Calculated properties

[r²SCAN] CaCuAg₂Al₂ (space group Cmmm): elastic constant (C44) = 55.5 GPa, elastic constant (C55) = 43.1 GPa, elastic constant (C66) = 35.5 GPa
[r2SCAN+U] SrFe(SeO₄)₂ (space group P1̄): elastic constant (C11) = 119 GPa, elastic constant (C12) = 48.9 GPa, elastic constant (C13) = 37.4 GPa, elastic constant (C22) = 111 GPa, elastic constant (C23) = 38.0 GPa, elastic constant (C33) = 72.8 GPa
[r2SCAN+rVV10] C₁₂H₁₄N₂ (space group P2₁): elastic constant (C44) = 10.2 GPa, elastic constant (C55) = 3.8 GPa, elastic constant (C66) = 7.8 GPa, elastic constant (C15) = 1.7 GPa, elastic constant (C25) = -0.9 GPa, elastic constant (C35) = -2.2 GPa
[r2SCAN+rVV10] PtTeBr₂ (space group P1̄): elastic constant (C45) = 0.1 GPa, elastic constant (C46) = 6.6 GPa, elastic constant (C56) = -4.5 GPa
[r2SCAN+rVV10] As₂Se₃ (space group P2₁/m): elastic constant (C11) = 105 GPa, elastic constant (C12) = 23.5 GPa, elastic constant (C13) = 14.4 GPa, elastic constant (C22) = 86.3 GPa, elastic constant (C23) = 10.1 GPa, elastic constant (C33) = 27.3 GPa
[r²SCAN] Ca₈Mg₂Cu (space group C2/m): elastic constant (C44) = 8.2 GPa, elastic constant (C55) = 8.6 GPa, elastic constant (C66) = 11.6 GPa, elastic constant (C15) = -1.2 GPa, elastic constant (C25) = 4.6 GPa, elastic constant (C35) = -3.4 GPa
[r2SCAN+rVV10] C₁₄H₁₂CoN₄O₂ (space group C2/c): elastic constant (C11) = 21.5 GPa, elastic constant (C12) = 14.2 GPa, elastic constant (C13) = 16.8 GPa, elastic constant (C22) = 15.1 GPa, elastic constant (C23) = 15.5 GPa, elastic constant (C33) = 22.9 GPa
[r2SCAN+rVV10] AgAu₂SiTe₄ (space group I4̄2m): elastic constant (C11) = 67.1 GPa, elastic constant (C12) = 55.6 GPa, elastic constant (C13) = 54.1 GPa, elastic constant (C33) = 67.9 GPa, elastic constant (C44) = 18.2 GPa, elastic constant (C66) = 18.1 GPa